Simulation summary

B2 CoSi was studied in PBEsol+SOC, where its total magnetic moment equals 0.52 μB/formula unit.

Within r2SCAN, KLiCdO2 (C2/m) is found to have a total magnetic moment of 0.00 μB/formula unit.

Zr6MnGe2 (P-62m) was studied in r2SCAN, where its total magnetic moment equals 2.29 μB/formula unit.

Within r2SCAN, CuAl3As2Se2 (P-4m2) is found to have a total magnetic moment of 0.00 μB/formula unit.

Within r2SCAN, hexagonal Co2Ge is found to have a total magnetic moment of 0.00 μB/formula unit.

LiCaHg (P-6m2) was studied in r2SCAN, where its total magnetic moment equals 0.00 μB/formula unit.

YCoSi (P4/nmm) was studied in OFR2, where its total magnetic moment equals 0.22 μB/formula unit.

Within r²SCAN+rVV10, Hf2Sn2S5 (C2/m) is found to have a total magnetic moment of 0.00 μB/formula unit.

Within revTPSS, LaFeSi (P4/nmm) is found to have a total magnetic moment of 0.00 μB/formula unit.

KSn2H (P3m1) was studied in r2SCAN, where its total magnetic moment equals 0.00 μB/formula unit.

Within r²SCAN+rVV10, GeSiS (P4/mmm) is found to have a total magnetic moment of 0.00 μB/formula unit.

Ni2Pd2Au (P-3) was studied in r2SCAN (remark: the magnetic order is undecided), where its total magnetic moment equals 1.83 μB/formula unit.

CoSbSe (Pmn21) was studied in r2SCAN, where its total magnetic moment equals 0.00 μB/formula unit.

Within PBE, LaTaO4 (I4_1/amd) is found to have a total magnetic moment of 0.00 μB/formula unit.

defect chalcopyrite CdAl2Te4 (I-4) was studied in r²SCAN+rVV10, where its total magnetic moment equals 0.00 μB/formula unit.

Within SCAN, GdScTe2 (R-3m) (remark: another spin order may be lower) is found to have a total magnetic moment of 7.11 μB/formula unit.